First-principles data

## YZr₂Ir₂In₃ in #38
r²SCAN results
energy above hull: 39 meV/atom
cohesive energy: 5.34 eV/atom
states at Fermi level: 0.55 per eV per atom
unenhanced Sommerfeld coefficient: 10.32 mJ/(mol K²)
density: 9.88 g/cm³
formation energy with spin-orbit coupling: -0.721 eV/atom

## VCo₂Ni in #166
r²SCAN results
energy above hull: 14 meV/atom
cohesive energy: 4.81 eV/atom
states at Fermi level: 0.61 per eV per atom
unenhanced Sommerfeld coefficient: 5.76 mJ/(mol K²)
density: 8.69 g/cm³

## CrPt₉Sb₂ in #123
r²SCAN results
energy above hull: 77 meV/atom
cohesive energy: 5.19 eV/atom
states at Fermi level: 0.49 per eV per atom
unenhanced Sommerfeld coefficient: 13.8 mJ/(mol K²)
density: 17.65 g/cm³
formation energy with spin-orbit coupling: -0.179 eV/atom

## Ta₇Cu₁₀Ga₃₄ in #65
r²SCAN results
energy above hull: 0.0 meV/atom
cohesive energy: 3.92 eV/atom
states at Fermi level: 0.22 per eV per atom
unenhanced Sommerfeld coefficient: 27.0 mJ/(mol K²)
density: 8.72 g/cm³
formation energy with spin-orbit coupling: -0.171 eV/atom

## La₅Fe₂Te₂ in #64
r²SCAN+rVV10 results
energy above hull: 154 meV/atom
cohesive energy: 4.67 eV/atom
states at Fermi level: 0.57 per eV per atom
unenhanced Sommerfeld coefficient: 11.97 mJ/(mol K²)
density: 6.50 g/cm³
formation energy with spin-orbit coupling: -0.668 eV/atom

## RbSe₆ in #15
r²SCAN+rVV10 results
energy above hull: 20 meV/atom
cohesive energy: 2.77 eV/atom
states at Fermi level: 0.12 per eV per atom
unenhanced Sommerfeld coefficient: 1.96 mJ/(mol K²)
density: 4.62 g/cm³

## AgRu₂(P₂O₇)₂ in #2
r²SCAN results
energy above hull: 0.0 meV/atom
cohesive energy: 5.13 eV/atom
states at Fermi level: 0.15 per eV per atom
unenhanced Sommerfeld coefficient: 7.6 mJ/(mol K²)
density: 4.23 g/cm³

## MgRu₂Si₂ in #127
r²SCAN results
energy above hull: 32 meV/atom
cohesive energy: 5.27 eV/atom
states at Fermi level: 0.33 per eV per atom
unenhanced Sommerfeld coefficient: 3.85 mJ/(mol K²)
density: 6.82 g/cm³

## TaRu₂Au in #123
r²SCAN results
energy above hull: 78 meV/atom
cohesive energy: 6.18 eV/atom
states at Fermi level: 0.51 per eV per atom
unenhanced Sommerfeld coefficient: 4.80 mJ/(mol K²)
density: 15.92 g/cm³
formation energy with spin-orbit coupling: -0.220 eV/atom

## FePd₉Al₂ in #123
r²SCAN results
energy above hull: 37 meV/atom
cohesive energy: 4.51 eV/atom
states at Fermi level: 0.69 per eV per atom
unenhanced Sommerfeld coefficient: 19.6 mJ/(mol K²)
density: 10.21 g/cm³

## CaZrBi in #129
r²SCAN+rVV10 results
energy above hull: 10 meV/atom
cohesive energy: 4.31 eV/atom
states at Fermi level: 0.27 per eV per atom
unenhanced Sommerfeld coefficient: 1.92 mJ/(mol K²)
density: 6.84 g/cm³
formation energy with spin-orbit coupling: -0.704 eV/atom

## BaNdMn₂O₅ in #123
r²SCAN+U results
energy above hull: 0.0 meV/atom
states at Fermi level: 0.08 per eV per atom
unenhanced Sommerfeld coefficient: 1.80 mJ/(mol K²)
density: 6.41 g/cm³
net moment without 4f moments: 0.00 μB per formula unit